Cr₅V(010) slab in Cmmm, 6.0 Å thick film by DFT-PBEsol -> work function 4.97 eV
FeSb₂Y₆(0001) slab in P6̄2m, top layer Y₃Fe, then Y₃Sb₂ by r2SCAN+rVV10 -> work function 3.29 eV
Cu₁₁GeS₁₅Zn₃(010) slab in Cm by DFT (r2SCAN) -> work function 5.79 eV
Co2GaGe in Fm-3m, (331) surface by DFT (r2SCAN) -> work function 4.67 eV